Conduction electrons in orthorhombic BiTa₂O₆F [Imma] was studied in r2SCAN with spin–orbit coupling, where its Seebeck coefficient at 600 K (doping 1e+18 per cm³) equals -596 μV/K, its Seebeck coefficient at 600 K (doping 1e+19 per cm³) equals -400 μV/K, its Seebeck coefficient at 600 K (doping 1e+20 per cm³) equals -222 μV/K and its Seebeck coefficient at 600 K (doping 1e+21 per cm³) equals -105 μV/K.
Holes in monoclinic CaTe₂O₅ [P2₁/c] was studied in HSE06 with spin–orbit coupling, where its Seebeck coefficient at 600 K (doping 1e+18 per cm³) equals 745 μV/K, its Seebeck coefficient at 600 K (doping 1e+19 per cm³) equals 546 μV/K, its Seebeck coefficient at 600 K (doping 1e+20 per cm³) equals 349 μV/K and its Seebeck coefficient at 600 K (doping 1e+21 per cm³) equals 156 μV/K.
Holes in triclinic C₆H₁₆N₂O₁₀Te₂V₂ [P1̄] was studied in r2SCAN with spin–orbit coupling, where its Seebeck coefficient at 600 K (doping 1e+18 per cm³) equals 697 μV/K, its Seebeck coefficient at 600 K (doping 1e+19 per cm³) equals 499 μV/K, its Seebeck coefficient at 600 K (doping 1e+20 per cm³) equals 301 μV/K and its Seebeck coefficient at 600 K (doping 1e+21 per cm³) equals 104 μV/K.
Holes in tetragonal Sr₃Zr₂O₇ [I4/mmm] was studied in r2SCAN with spin–orbit coupling, where its Seebeck coefficient at 600 K (doping 1e+18 per cm³) equals 747 μV/K, its Seebeck coefficient at 600 K (doping 1e+19 per cm³) equals 549 μV/K, its Seebeck coefficient at 600 K (doping 1e+20 per cm³) equals 354 μV/K and its Seebeck coefficient at 600 K (doping 1e+21 per cm³) equals 182 μV/K.
Within HSE06 with spin–orbit coupling, holes in HgPdP2O7 [C2/c] (remark: The holes are so heavy that they may hop rather than move in bands, which the calculation assumes) is found to have a Seebeck coefficient at 600 K (doping 1e+18 per cm³) of 795 μV/K, a Seebeck coefficient at 600 K (doping 1e+19 per cm³) of 597 μV/K, a Seebeck coefficient at 600 K (doping 1e+20 per cm³) of 398 μV/K and a Seebeck coefficient at 600 K (doping 1e+21 per cm³) of 200 μV/K.
Conduction electrons in monoclinic KAsOF₄ [P2₁/c] was studied in HSE06 with spin–orbit coupling, where its Seebeck coefficient at 600 K (doping 1e+18 per cm³) equals -552 μV/K, its Seebeck coefficient at 600 K (doping 1e+19 per cm³) equals -355 μV/K, its Seebeck coefficient at 600 K (doping 1e+20 per cm³) equals -169 μV/K and its Seebeck coefficient at 600 K (doping 1e+21 per cm³) equals -44 μV/K.
Within r2SCAN with spin–orbit coupling, holes in orthorhombic BaV₂O₆ [C222] is found to have a Seebeck coefficient at 600 K (doping 1e+18 per cm³) of 722 μV/K, a Seebeck coefficient at 600 K (doping 1e+19 per cm³) of 524 μV/K, a Seebeck coefficient at 600 K (doping 1e+20 per cm³) of 326 μV/K and a Seebeck coefficient at 600 K (doping 1e+21 per cm³) of 129 μV/K.
Electrons in CsCl-type LiAg [Pm-3m] was studied in r2SCAN with spin–orbit coupling (remark: The undoped crystal's own electrons and holes change the coefficient by 10 μV/K or more up to 10²¹ per cm³ at 300 K, up to 10²¹ at 600 K and up to 10²¹ at 900 K, and the second set's often at heavier doping and lower temperature too. Those values hang on the overlap, and on giving electrons and holes the same relaxation time. r2SCAN can close a real gap. HSE06 gives these bands no gap), where its Seebeck coefficient at 600 K (doping 1e+18 per cm³) equals -6 μV/K, its Seebeck coefficient at 600 K (doping 1e+19 per cm³) equals -6 μV/K, its Seebeck coefficient at 600 K (doping 1e+20 per cm³) equals -6 μV/K and its Seebeck coefficient at 600 K (doping 1e+21 per cm³) equals -6 μV/K.
Conduction electrons in hP12-WB₂ [P6₃/mmc] was studied in r2SCAN with spin–orbit coupling (remark: The undoped crystal's own electrons and holes change the coefficient by 10 μV/K or more up to 10²¹ per cm³ at 300 K, up to 10²¹ at 600 K and up to 10²¹ at 900 K, and the second set's often at heavier doping and lower temperature too. Those values hang on the overlap, and on giving electrons and holes the same relaxation time. r2SCAN can close a real gap), where its Seebeck coefficient at 600 K (doping 1e+18 per cm³) equals -5 μV/K, its Seebeck coefficient at 600 K (doping 1e+19 per cm³) equals -5 μV/K, its Seebeck coefficient at 600 K (doping 1e+20 per cm³) equals -5 μV/K and its Seebeck coefficient at 600 K (doping 1e+21 per cm³) equals -5 μV/K.